r²SCAN+rVV10 predicts that Cs(OF2)(PF6) in P21/c, No. 14 has a cell volume of 682.0 Å³ and a number of formula units Z of 4.
vdW-DF-cx gives Zn6SSe5 in P3m1, No. 156 a cell volume (Z = 1) of 274.0 Å³.
DFT-r2SCAN gives Nb3AlC in Pm-3m, No. 221 a cell volume of 78.91 Å³ and a number of atoms in the cell of 5.
DFT-r2SCAN predicts that Co18Pt6Cu3Si in P-3m1, No. 164 has a cell volume (Z = 2) of 669.8 Å³.
DFT-r2SCAN gives Ca3In2As4 in Pnnm, No. 58 a cell volume (Z = 2) of 465.8 Å³.
r²SCAN+rVV10 gives NiAs-type TiSe in P63/mmc a cell volume of 68.08 Å³, a number of atoms in the cell of 4 and a volume per atom of 17.02 Å³.
DFT-PBEsol gives Pt4Zn3Au in Fmm2, No. 42 a cell volume (32 atoms) of 470.7 Å³.
r²SCAN+rVV10 predicts that Ti(SeO3)2 in R3, No. 146 has a cell volume (hexagonal axes) of 378.3 Å³ and a number of formula units Z of 3.